Within r2SCAN+rVV10, orthorhombic BaCa₃O₄ in Cmmm (remark: doubtful) is found to have a harmonic average of the effective mass of holes over crystal directions of 1.035 mₑ.
O at the As position in orthorhombic K₂LiInAs₂ in Cmce (8f site, fractional coordinates 0, 0.1, 0.23) was studied in r2SCAN+rVV10 with HSE06 band edges (remark: further charges may be stable), where its emission linewidth at 300 K for hole capture by the -1 charge state equals 0.35 eV.
tetragonal CsNi(CN)₂Cl in I4/mmm was studied in r2SCAN meta-GGA, where its maximum phonon frequency equals 2229 cm-1, its phonon band center equals 428 cm-1, its Debye temperature Θ_D based on the mean phonon frequency ⟨ω⟩ equals 821 K, its width of the largest phonon bandgap equals 1608 cm-1, its zero-point energy equals 79.6 meV/atom and its c_V(298 K) equals 0.488 J/g·K.
Within r2SCAN meta-GGA, tetragonal Y₂Pt₃AlSi₄ in P4̄m2 is found to have an imaginary part of the interband dielectric function at 0.5 eV of 54, an imaginary part of the interband dielectric function at 0.75 eV of 29, an imaginary part of the interband dielectric function at 1 eV of 22, an imaginary part of the interband dielectric function at 1.25 eV of 19, an imaginary part of the interband dielectric function at 1.5 eV of 14 and an imaginary part of the interband dielectric function at 2 eV of 15.